{"compound": "NaLaCdTe3", "space_group": "Cmcm", "method": "r2SCAN+rVV10", "magnitude of the La quadrupole coupling constant [MHz]": 34.8, "frequency of the uppermost La NQR line [MHz]": 7.45, "EFG Vzz (Cd) [×10²¹ V/m²]": -4.23, "EFG asymmetry parameter η at the Cd site": 0.64}
{"compound": "Si2.25Fe0.75N4", "space_group": "P6_3/m", "system": "disordered solid solution", "method": "DFT-r2SCAN", "average sphere-integrated spin moment magnitude per Fe atom [Bohr magnetons]": 2.76}
{"compound": "KBaSr2Bi4O12", "space_group": "P1", "method": "DFT-r2SCAN", "bulk modulus [GPa]": 116}
{"compound": "Y2V2O7", "space_group": "Fd-3m", "system": "bands: r2scan", "method": "constrained RPA (on r2SCAN's bands without spin)", "cRPA Hubbard U for the frontier d bands [eV]": 3.4, "cRPA Hund's coupling J for the frontier d bands [eV]": 0.44, "cRPA U/W ratio of the frontier d bands": 2.55, "interionic electron-transfer cost normalised to the hopping-induced spread of the orbitals": 2.39}
{"compound": "non-crystalline Te-Se-Ge (14 at.% Se and 5 at.% Ge, balance Te)", "method": "r2SCAN+rVV10", "remark": "a learned potential made the glass; this method failed its lab check; its conductivities tend to be low", "κAF(300 K) [W/mK]": 0.139, "thermal diffusivity at 300 K [mm²/s]": 0.122}
{"compound": "CaMg2Sb2", "space_group": "Fdd2", "method": "DD-r2SCANH with spin-orbit coupling", "calculated bandgap [eV]": 1.18}
{"compound": "TlAlF4", "space_group": "C2/c", "system": "at a temperature of 300 K", "method": "DFT-r2SCAN", "median group speed of heat-carrying modes in the direction of poorest heat conduction [km s⁻¹]": 1.1, "median lifetime of phonons carrying heat along the worst-conducting direction [ps]": 0.67}
{"compound": "Ag3SiTe4", "space_group": "I-42m", "method": "r2SCAN+rVV10", "band center ε_5p − EF of occupied Te states [eV]": -2.67}
{"compound": "Ti2VIr2CuAl2", "space_group": "P-4m2", "method": "DFT-r2SCAN", "Fermi-level density of states [per eV per atom]": 0.23}
{"compound": "C10H28Cl2N2O2S2", "space_group": "P-1", "method": "r2SCAN+rVV10", "EFG Vzz (O) [×10²¹ V/m²]": 16.7, "EFG asymmetry parameter η at the O site": 0.14, "magnitude of the O quadrupole coupling constant [MHz]": 10.3, "frequency of the uppermost O NQR line [MHz]": 3.09, "EFG Vzz (N) [×10²¹ V/m²]": 2.14, "EFG asymmetry parameter η at the N site": 0.50}
{"compound": "ZrIr2Zn", "space_group": "P4/mmm", "system": "+0.75% isotropic strain within the (110) plane", "method": "vdW-DF3-opt1", "volume per atom [Å³ per atom]": 15.5}
{"compound": "cubic NbC (100)/cubic Ti2C (100) interface", "method": "r2SCAN+rVV10", "separation work [J/m2]": 4.40, "shortest interatomic distance across the interface [Å]": 2.10, "work function of the film minus that of the substrate [eV]": -0.10}
{"compound": "MgZnNiF6", "space_group": "P-31c", "system": "at a temperature of 600 K", "method": "r2SCAN+U", "upper cut-off frequency enclosing 50% of the integrated spectral thermal conductivity κ(ω) for 100 nm grains [cm⁻¹]": 76, "upper cut-off frequency enclosing 90% of the integrated spectral thermal conductivity κ(ω) for 100 nm grains [cm⁻¹]": 221}
{"compound": "ordered In0.5Ga1.5S3", "space_group": "P-31m", "method": "r2SCAN+rVV10", "density [g/cc]": 4.35, "energy above the lowest-energy combination of other phases [meV/atom]": 186, "crystal binding energy relative to isolated atoms [eV atom⁻¹]": 3.64, "Fermi-level density of states [per eV per atom]": 0.06}
{"compound": "CaRuO3", "space_group": "Pnma", "method": "DFT-r2SCAN", "axial thermal expansivity (1/a)(da/dT) at 300 K [ppm/°C]": 0.3, "coefficient of linear thermal expansion (CLTE) parallel to b at 300 K [ppm/°C]": 10.0, "c-axis CTE at 300 K [ppm/°C]": 15.6}
{"compound": "SiB3", "space_group": "Imma", "method": "DFT-r2SCAN", "static dielectric constant": 12.0}
{"compound": "Ba2Mg2SeS3", "space_group": "Pmm2", "system": "[001] axis strained uniaxially by +2%", "method": "DD-r2SCANH", "calculated lowest direct band-gap energy E_dir [eV]": 3.737}
{"compound": "kalininite (ZnCr2S4)", "method": "rev-vdW-DF2", "formation energy per atom [eV atom⁻¹]": -0.82}
{"compound": "LiAuF6", "space_group": "R-3", "system": "free holes", "method": "r2SCAN+SOC", "remark": "The holes are so heavy that they may hop rather than move in bands, which the calculation assumes", "900 K Seebeck coefficient when doped to 1e+18 carriers per cubic centimeter [μV K⁻¹]": 864, "900 K Seebeck coefficient when doped to 1e+19 carriers per cubic centimeter [μV K⁻¹]": 666, "900 K Seebeck coefficient when doped to 1e+20 carriers per cubic centimeter [μV K⁻¹]": 467, "900 K Seebeck coefficient when doped to 1e+21 carriers per cubic centimeter [μV K⁻¹]": 267}
{"compound": "W3Ni3C", "space_group": "Fd-3m", "method": "DFT-r2SCAN", "plasma frequency ωp [eV]": 1.95, "Fermi velocity vF (rms) [×10⁵ m/s]": 1.46, "figure of merit ρ0λ [×10⁻¹⁶ Ω m²]": 20.6}
{"compound": "calcite-type ScBO3", "method": "DFT-r2SCAN", "density [g/cc]": 3.44, "energy above the lowest-energy combination of other phases [meV/atom]": -24, "crystal binding energy relative to isolated atoms [eV atom⁻¹]": 7.00, "lab value": "density = 3.45 g/cm³ (calcite type)"}
{"compound": "ordered MgTe0.8S0.2", "space_group": "I-4m2", "system": "at a temperature of 300 K", "method": "r2SCAN+rVV10", "upper cut-off frequency enclosing 50% of the integrated spectral thermal conductivity κ(ω) for 100 nm grains [cm⁻¹]": 51, "upper cut-off frequency enclosing 90% of the integrated spectral thermal conductivity κ(ω) for 100 nm grains [cm⁻¹]": 107}
{"compound": "LaAgAl", "space_group": "C2/m", "method": "DFT-r2SCAN", "EFG Vzz (La) [×10²¹ V/m²]": 5.85, "EFG asymmetry parameter η at the La site": 0.17, "magnitude of the La quadrupole coupling constant [MHz]": 29.1, "frequency of the uppermost La NQR line [MHz]": 6.22, "EFG Vzz (Ag) [×10²¹ V/m²]": 7.62, "EFG asymmetry parameter η at the Ag site": 0.52}
{"compound": "SiO2 (001) (I-42d)/orthorhombic ScAlN2 (010) [wurtzite (10-10)]", "method": "r2SCAN+rVV10 with HSE06 band edges", "valence band offset (film relative to the substrate) [eV]": -3.14, "conduction band offset (film relative to the substrate) [eV]": 0.48}
{"compound": "TiNbCoAl5", "space_group": "P4/mmm", "method": "DFT-PBEsol", "volume per atom [Å³ per atom]": 14.8}
{"compound": "Sr2P4O12·6H2O", "space_group": "P-1", "method": "DFT-r2SCAN", "B/G": 1.96, "vl [km s⁻¹]": 5.25, "transverse speed of sound [km s⁻¹]": 2.89, "mean sound velocity vm [km s⁻¹]": 3.22, "θ_Debye [K]": 439, "κ_min [W/mK]": 1.3}
{"compound": "TiAl-terminated antiperovskite-structured Ti3AlN (111)–Rh (111) interface", "method": "r2SCAN+rVV10", "remark": "this method failed its lab check", "ideal work of separation (W_sep) [J/m2]": 6.20, "effective work of adhesion min(W_sep, 2γ_metal) [J/m2]": 5.34, "wetting angle θ [deg]": 0}
{"compound": "NbS2BrCl", "space_group": "P-1", "method": "DFT-HSE06", "calculated direct gap Eg^dir [eV]": 2.43, "calculated band gap including spin-orbit coupling [eV]": 2.42}
{"compound": "RbIn2SnBr5", "space_group": "Cmc2_1", "method": "r2SCAN+rVV10", "formation energy per atom [eV atom⁻¹]": -0.97}
{"compound": "YMg10Ag2(001) surface", "space_group": "Fmmm", "system": "top layer 2 Mg, then 2 Mg and 2 Mg", "method": "DFT-r2SCAN", "work function φ [eV]": 3.91}
{"compound": "Mg3Cu2Ga3", "space_group": "Cmcm", "method": "DFT-r2SCAN", "hyperbolic window width [eV]": 0.00, "interband ε2 averaged over 800–2500 nm": 62}
{"compound": "Mg4Pd2PtAg", "space_group": "R-3m", "method": "DFT-r2SCAN", "hyperbolic window width [eV]": 0.00, "interband ε2 averaged over 800–2500 nm": 27}